Simulation summary

HgMg$_{3}$STe$_{3}$ (Amm2) was studied in MACE-MPA-0 (machine-learned potential), where its cell volume V equals 522.1 Å³ and its number of formula units Z equals 2. Within r2SCAN meta-GGA, FeAg$_{24}$Sn$_{7}$ (Imm2) is found to have a cell volume V of 1185 Å³ and a number of atoms in the cell of 64. Within PET-OMat-S+D3(BJ) (machine-learned potential), GeTe$_{2}$ (Fdd2) is found to have a cell volume V (Z = 24) of 2518 Å³. Mg$_{2}$Zn$_{3}$Te$_{5}$ (I-4m2) was studied in HSE06 hybrid DFT, where its cell volume V equals 617.6 Å³, its number of atoms in the cell equals 20 and its volume per atom equals 30.88 Å³. Within HSE06 hybrid DFT, BaZnSe$_{2}$ (P4$_{2}$/m) is found to have a cell volume V (8 atoms) of 285.6 Å³. InAl$_{3}$P$_{3}$Sb (Pmm2) was studied in DFT (PBEsol), where its cell volume V equals 189.1 Å³, its number of atoms in the cell equals 8 and its volume per atom equals 23.64 Å³. Within PET-OMAD-S (machine-learned potential), AgY$_{3}$S$_{3}$TeSe (P-6) is found to have a cell volume V of 325.3 Å³, a number of atoms in the cell of 9 and a volume per atom of 36.14 Å³. Within r2SCAN meta-GGA, Cs$_{2}$KAlF$_{6}$ (R-3m) is found to have a cell volume V (hexagonal axes, 60 atoms) of 1116 Å³. Sc5Bi3 (P63/mcm) was studied in r2SCAN+rVV10, where its cell volume V equals 384.5 Å³ and its number of atoms in the cell equals 16. Within DFT (PBEsol), Cd$_{2}$BeS$_{2}$Se (P3m1) is found to have a cell volume V (Z = 1) of 132.8 Å³. Cd$_{2}$Hg$_{2}$ZnTe$_{5}$ (R3m) was studied in Stillinger-Weber (force field), where its cell volume V (hexagonal axes) equals 978.6 Å³ and its number of formula units Z equals 3. Within DFT (PBEsol), NbCoB$_{4}$ (Cmmm) is found to have a cell volume V (24 atoms) of 196.1 Å³. Within r2SCAN meta-GGA, ZnIn$_{5}$Ga$_{4}$ (C2/m) is found to have a cell volume V of 444.9 Å³ and a number of formula units Z of 2. Within r2SCAN meta-GGA, RuSiSe (Pmn21) is found to have a cell volume V (Z = 2) of 98.94 Å³. Within optB88-vdW, K$_{3}$ClBr$_{2}$ (P-3m1) is found to have a cell volume V of 204.1 Å³, a number of formula units Z of 1 and a volume per atom of 34.02 Å³. LaGeN2F (Cmcm) was studied in PBEsol+D3, where its cell volume V equals 302.3 Å³ and its number of formula units Z equals 4. Within r2SCAN meta-GGA, CsCuTiSe3 (Cmcm) is found to have a cell volume V (24 atoms) of 609.6 Å³. Within r2SCAN meta-GGA, BaMnSi (P4mm) is found to have a cell volume V (18 atoms) of 501.1 Å³. Rb2HfCl2I4 (C2/m) was studied in DFT (PBEsol), where its cell volume V (Z = 2) equals 660.3 Å³. Ta$_{2}$CSn (R-3m) was studied in DFT (PBEsol), where its cell volume V (hexagonal axes) equals 186.7 Å³, its number of atoms in the cell equals 12 and its volume per atom equals 15.56 Å³. Within HSE06 hybrid DFT, MnTe (I-4m2) is found to have a cell volume V of 129.8 Å³ and a number of atoms in the cell of 4. Cs$_{2}$RbMn$_{2}$F$_{7}$ (I4/mmm) was studied in PBE+U, where its cell volume V equals 447.8 Å³, its number of formula units Z equals 2 and its volume per atom equals 18.66 Å³. Within r2SCAN meta-GGA, Pb$_{5}$Se$_{2}$Te$_{3}$ (Immm) is found to have a cell volume V of 654.5 Å³, a number of formula units Z of 2 and a volume per atom of 32.72 Å³. Fe$_{2}$MnPd (Cmmm) was studied in DFT (PBEsol) (remark: not the ground state), where its cell volume V equals 99.68 Å³ and its number of atoms in the cell equals 8.